C₂P₄O₄S₄F₄ [P2/c] by r2SCAN+rVV10 → electron effective mass 2.80 electron masses
Tl3AcAs2O6 [P-3m1] by r²SCAN → electron effective mass 2.40 electron masses
Mg₄MnN₄ [P1̄] by r²SCAN → electron effective mass 1.80 electron masses
La₆TcO₁₂ [R3̄] by r²SCAN → electron effective mass 14.00 electron masses
Na14Mn2O9 [P-3] by r2SCAN+U → electron effective mass 0.34 electron masses
SrMoF₅ [C2/c] by r2SCAN+U → electron effective mass 1.40 electron masses
Al₂WO₆ [P3̄1m] by r²SCAN → electron effective mass 1.72 electron masses
Tl2PbBr4 [C2/m] by GLLB-SC → electron effective mass 0.36 electron masses
orthorhombic K₂SO₄ by r²SCAN → electron effective mass 0.52 electron masses
Zn₄Sn₃SiP₈ [C2], +2.4% biaxial strain in the (001) plane, other dimensions held by r²SCAN (remark: doubtful) → electron effective mass 0.12 electron masses
Ba₂As₃O₆Br [P2₁/m] by r²SCAN → electron effective mass 1.70 electron masses
Cd₅ZnS₄Se₂ [Pmm2] by LDA → electron effective mass 0.09 electron masses
Ca₂CoNbO₆ [P2₁/m] by r2SCAN+U → electron effective mass 20.00 electron masses
CsTlHg2Se4 [I222] by r2SCAN+rVV10 → electron effective mass 0.34 electron masses
Pb2CdS2Se [C2] by r2SCAN+SOC (remark: doubtful) → electron effective mass 0.21 electron masses
Sc₂GeO₅ [C2/c], +1% uniaxial strain along [010] by HSE06 → electron effective mass 0.67 electron masses
AgHfNbO5 [C2/c] by LDA → electron effective mass 0.52 electron masses
C6H6N4O2 [P-1], +3% biaxial strain in the (001) plane by HISS (remark: doubtful) → electron effective mass 3.86 electron masses
ordered In₀.₈Ga₀.₂P [Imm2] by r²SCAN → electron effective mass 0.09 electron masses
Sr₆Bi₃Sb [P2₁/c] by r2SCAN+rVV10 → electron effective mass 0.14 electron masses
RhAl3S6 [R-3] by PBEsol → electron effective mass 0.64 electron masses
NaScBi₂O₆ [R3] by r²SCAN → electron effective mass 0.50 electron masses
NaTaS₃ [C2/c] by r²SCAN → electron effective mass 2.30 electron masses
Bi14O20(SeO4) [P1] by r²SCAN → electron effective mass 1.50 electron masses
LiSr₄Bi₃O₁₂ [Im3̄m] by PBEsol → electron effective mass 0.29 electron masses
CsKCd₂F₆ [P4/mmm] by r²SCAN → electron effective mass 0.45 electron masses
Rb3(CO3)F [R-3c] by r²SCAN → electron effective mass 0.53 electron masses
WTe₂ [P6̄m2] by r2SCAN+rVV10 → electron effective mass 0.54 electron masses
KCuHfSe₂S [Cmcm] by r²SCAN → electron effective mass 0.59 electron masses
Ba₁₁Os₄O₂₄ [I4₁/a] by r²SCAN → electron effective mass 14.00 electron masses
C₁₄H₂₄Si₂ [C2/m], at 1 GPa by HISS (remark: doubtful) → electron effective mass 1.97 electron masses
C₁₆H₁₃FO₃S [P1̄] by r2SCAN+rVV10 → electron effective mass 10.00 electron masses